Simulation summary

At the DFT (r2SCAN) level, La3Ga4Sn2 (C2/m, #12) shows an E above hull of 6 meV per atom, an atomisation energy per atom of 4.10 eV/atom, a Fermi-level density of states of 0.34 per eV per atom, a bare Sommerfeld coefficient of 7.29 mJ/(mol K²), a mass density of 6.65 g/cm³ and a spin-orbit-corrected formation energy per atom of -0.810 eV/atom. According to DFT (r2SCAN), Pd6Au2Sn (P42/mnm, #136) has an E above hull of 45 meV per atom, an atomisation energy per atom of 4.10 eV/atom, a Fermi-level density of states of 0.40 per eV per atom, a bare Sommerfeld coefficient of 8.46 mJ/(mol K²), a mass density of 13.26 g/cm³ and a spin-orbit-corrected formation energy per atom of -0.249 eV/atom. At the DFT (r2SCAN) level, Zr6FeSe2 (P-62m, #189) shows an E above hull of 40 meV per atom, an atomisation energy per atom of 5.57 eV/atom, a Fermi-level density of states of 0.54 per eV per atom, a bare Sommerfeld coefficient of 11.43 mJ/(mol K²) and a mass density of 7.20 g/cm³. According to DFT (r2SCAN), Ag3Au2In2 (C2/m, #12) has an E above hull of 72 meV per atom, an atomisation energy per atom of 2.99 eV/atom, a Fermi-level density of states of 0.27 per eV per atom, a bare Sommerfeld coefficient of 4.48 mJ/(mol K²), a mass density of 11.96 g/cm³ and a spin-orbit-corrected formation energy per atom of -0.097 eV/atom.